Simulation summary

BeMgGe₂P₄ in I4̄, no. 82 / optPBE-vdW / cell volume V (16 atoms): 324.6 Å³ / volume per atom: 20.29 Å³
SnAuAg in I4mm, no. 107 / AM05 / cell volume V (6 atoms): 114.9 Å³
Hf₆CNO in P312, no. 149 / hybrid DFT (HSE06) / cell volume V (Z = 1): 140.5 Å³
fcc nickel / PW91 / cell volume V (4 atoms): 43.08 Å³
In4TeSeS2 in P3m1 / PET-OMat-S+D3(BJ) (machine-learned potential) / cell volume V: 467.9 Å³ / number of atoms in the cell: 16
ZrFePdSi2 in I-4m2 / PET-OMat-S (machine-learned potential) / cell volume V: 148.3 Å³ / number of atoms in the cell: 10
As₄S₃Se₃ in Cm, no. 8 / MACE-MPA-0+D3(BJ) (machine-learned potential) / cell volume V (20 atoms): 463.8 Å³
Zn₅Se₄Te in P3m1, no. 156 / DFT (PBEsol) / cell volume V: 470.1 Å³ / number of formula units Z: 2
BeSe in P42/mnm / DFT (PBEsol) / cell volume V: 141.5 Å³ / number of atoms in the cell: 8 / volume per atom: 17.68 Å³
Ir₅Mg₂GeB₂ in P4/mbm, no. 127 / DFT (r2SCAN) / cell volume V: 258.4 Å³ / number of atoms in the cell: 20
CdI2-type cobalt(II) bromide / PBE+D3 (remark: D3 may have made this false) / cell volume V: 71.01 Å³ / number of atoms in the cell: 3
Nb8Au in I4/mmm / r²SCAN+SOC / cell volume V (Z = 2): 322.4 Å³ / volume per atom: 17.91 Å³
tetragonal zircon bismuth vanadate / r²SCAN+rVV10 / cell volume V (24 atoms): 340.8 Å³ / volume per atom: 14.20 Å³
Al2SnSi3O11 in P1 / r²SCAN+D3(BJ) / cell volume V (17 atoms): 224.9 Å³
ZrRh5 in P2/m / DFT (r2SCAN) / cell volume V: 88.52 Å³ / number of atoms in the cell: 6 / volume per atom: 14.75 Å³
Au₉Mg in P2/m, no. 10 / DFT (r2SCAN) / cell volume V: 175.4 Å³ / number of atoms in the cell: 10